TaNb14Pt (space group Cmmm, orthorhombic) by r²SCAN -> hyperbolic window width 0.00 eV, mean ε2 over 800–2500 nm (interband only, no Drude term) 51
Pd8Al2Si (space group C2/m, monoclinic) by r²SCAN -> hyperbolic window width 0.00 eV, mean ε2 over 800–2500 nm (interband only, no Drude term) 38
Zr2NbMoC4 (space group R3m) by r²SCAN -> hyperbolic window width 0.00 eV, mean ε2 over 800–2500 nm (interband only, no Drude term) 38
CuGaAl2 (space group P4/mmm, tetragonal) by r²SCAN -> hyperbolic window width 0.00 eV, mean ε2 over 800–2500 nm (interband only, no Drude term) 49
La2YAl2 (space group Immm, orthorhombic) by r²SCAN -> hyperbolic window width 0.00 eV, mean ε2 over 800–2500 nm (interband only, no Drude term) 36
Y2MgS3 (space group I4/mmm, tetragonal) by r²SCAN -> hyperbolic window width 0.64 eV, mean ε2 over 800–2500 nm (interband only, no Drude term) 11
La2RuRhP2O2 (space group P-4m2) by r²SCAN -> hyperbolic window width 0.42 eV, mean ε2 over 800–2500 nm (interband only, no Drude term) 3.7
YSc6Mg (space group P-6m2) by r²SCAN -> hyperbolic window width 0.00 eV, mean ε2 over 800–2500 nm (interband only, no Drude term) 33
Ba2PtAu3Ge4 (space group P-4m2, tetragonal) by r²SCAN -> hyperbolic window width 0.00 eV, mean ε2 over 800–2500 nm (interband only, no Drude term) 27
Ag2ZnIn (space group P4mm, tetragonal) by r²SCAN -> hyperbolic window width 0.00 eV, mean ε2 over 800–2500 nm (interband only, no Drude term) 32
Sr3AlV2O9 (space group P-3m1, trigonal) by r2SCAN+U -> hyperbolic window width 0.00 eV, mean ε2 over 800–2500 nm (interband only, no Drude term) 1.9
Mg2GaAs (space group R-3m, rhombohedral) by r²SCAN -> hyperbolic window width 0.37 eV, mean ε2 over 800–2500 nm (interband only, no Drude term) 4.8
Y3Ni5Si (space group Imma, orthorhombic) by r²SCAN -> hyperbolic window width 0.00 eV, mean ε2 over 800–2500 nm (interband only, no Drude term) 42
La2Ag4GaAl3 (space group P-4m2) by r²SCAN -> hyperbolic window width 0.00 eV, mean ε2 over 800–2500 nm (interband only, no Drude term) 31
Ag5Ga2Al2 (space group C2/m, monoclinic) by r²SCAN -> hyperbolic window width 0.00 eV, mean ε2 over 800–2500 nm (interband only, no Drude term) 61
NiScS2 (space group P3m1, trigonal) by r²SCAN -> hyperbolic window width 0.10 eV, mean ε2 over 800–2500 nm (interband only, no Drude term) 5.1
YZrZn3 (space group Cmcm, orthorhombic) by r²SCAN -> hyperbolic window width 0.00 eV, mean ε2 over 800–2500 nm (interband only, no Drude term) 34
CaPdZnGa (space group R3m, rhombohedral) by r²SCAN -> hyperbolic window width 0.00 eV, mean ε2 over 800–2500 nm (interband only, no Drude term) 25
Fe6Zn2C (space group P4/mmm, tetragonal) by r²SCAN -> hyperbolic window width 0.00 eV, mean ε2 over 800–2500 nm (interband only, no Drude term) 37
ZrCu2 (space group Cmcm) by r²SCAN -> hyperbolic window width 0.00 eV, mean ε2 over 800–2500 nm (interband only, no Drude term) 34
YSi3 (space group I4/mmm, tetragonal) by r²SCAN -> hyperbolic window width 0.00 eV, mean ε2 over 800–2500 nm (interband only, no Drude term) 56
PrPtAl (space group Pnma, orthorhombic) by r²SCAN -> hyperbolic window width 0.00 eV, mean ε2 over 800–2500 nm (interband only, no Drude term) 47
ScIn2Ga (space group P4/mmm, tetragonal) by r²SCAN -> hyperbolic window width 0.00 eV, mean ε2 over 800–2500 nm (interband only, no Drude term) 32
YPtAuGa2 (space group P4/nmm) by r²SCAN -> hyperbolic window width 0.00 eV, mean ε2 over 800–2500 nm (interband only, no Drude term) 40
Y3Zn8 (space group Immm, orthorhombic) by r²SCAN -> hyperbolic window width 0.00 eV, mean ε2 over 800–2500 nm (interband only, no Drude term) 29
Sc4GaSiC2 (space group P-6m2, hexagonal) by r²SCAN -> hyperbolic window width 0.57 eV, mean ε2 over 800–2500 nm (interband only, no Drude term) 15
Rh3Pd2 (space group R-3m) by r²SCAN -> hyperbolic window width 0.00 eV, mean ε2 over 800–2500 nm (interband only, no Drude term) 95
NbNi9Sn2 (space group P4/mmm, tetragonal) by r²SCAN -> hyperbolic window width 0.00 eV, mean ε2 over 800–2500 nm (interband only, no Drude term) 61
FrZn2F6 (space group P-31m, trigonal) by r²SCAN -> hyperbolic window width 0.20 eV, mean ε2 over 800–2500 nm (interband only, no Drude term) 2.1
Pd2InSi (space group Pmmn, orthorhombic) by r²SCAN -> hyperbolic window width 0.00 eV, mean ε2 over 800–2500 nm (interband only, no Drude term) 29
La3Al4Ge4 (space group C2/m) by r²SCAN -> hyperbolic window width 0.00 eV, mean ε2 over 800–2500 nm (interband only, no Drude term) 46
Cu7ZnAl4 (space group P-1) by r²SCAN -> hyperbolic window width 0.00 eV, mean ε2 over 800–2500 nm (interband only, no Drude term) 26